Computed values

Crystal  Space group  Case  experimental value  Method  Remark  Result
sarabauite (CaSb10O10S6)  -  -  density = 4.99 g/cm³ (sarabauite, X-ray density from cell)  r²SCAN  -  E_above_hull 0.0 meV atom⁻¹; atomization energy per atom 3.90 eV atom⁻¹; density 4.81 g cm⁻³; formation enthalpy with spin-orbit coupling -1.161 eV atom⁻¹
TlIn5Hf2(BO3)8  R-3  (0001) slab  -  r²SCAN  may be polar  surface formation energy 0.95 J/m²
MgPd2Al  P4/mmm  -  -  r²SCAN  -  plasma frequency 7.39 eV; Fermi velocity vF (rms) 9.41 ×10⁵ m/s; resistivity–mean free path product (ρλ) 8.79 ×10⁻¹⁶ Ω m²; smallest intraband plasma frequency 7.26 eV; largest principal plasma frequency 7.64 eV; product of resistivity and electron mean free path along the most favourable axis 8.56 ×10⁻¹⁶ Ω m²
HgGa4Sb4Te  R3m  Mg on Ga's site, site 3a at 0 0 0.2  -  HSE  -  transition level ε(0/-) measured from the VBM 0.02 eV; transition level ε(0/-) measured down from the CBM 0.55 eV
Tl3Se2S  Immm  -  -  r2SCAN+rVV10  -  L* value 76; redness (a*) -5; CIE b* -4; chroma C* 6
Y2Zn3Si  Pmc2_1  -  -  r²SCAN  -  plasma frequency 2.21 eV; Fermi velocity vF (rms) 3.70 ×10⁵ m/s; resistivity–mean free path product (ρλ) 42.8 ×10⁻¹⁶ Ω m²; smallest intraband plasma frequency 1.29 eV; largest principal plasma frequency 2.60 eV; product of resistivity and electron mean free path along the most favourable axis 32.4 ×10⁻¹⁶ Ω m²
ZrNbW2Ge2  P4mm  using the ZrNbV2Ge2 cell parameters  -  DFT-LDA  -  density of states N(E) averaged over approximately EF ± 0.2 eV 0.472 states/eV per atom
LiCaPb  P-6m2  -  -  r²SCAN  -  bulk modulus K 33 GPa
low-temperature monoclinic BaBiO3  P21/c  F on O's site, site 4e at 0.31 0.01 0.24, in the growth that favours it most  -  r2SCAN with HSE06 band edges  further charges may be stable  formation energy at the VBM for charge state +1 0.36 eV
Sr5SnTe6  C2/m  -  -  r2SCAN+rVV10  -  B/G ratio 1.65; longitudinal acoustic velocity 3.69 km s⁻¹; shear wave velocity 2.14 km s⁻¹; vm 2.37 km s⁻¹; Debye temperature (ΘD) 213 K; minimum lattice thermal conductivity κ_min 0.40 W m-1 K-1
CsH2PO3Se  Cm  -  -  r²SCAN  -  E_above_hull 8 meV atom⁻¹; atomization energy per atom 4.05 eV atom⁻¹; density 3.43 g cm⁻³
K3YAs2O6  P-3m1  -  -  r²SCAN  -  V/N 17.3 Å³/atom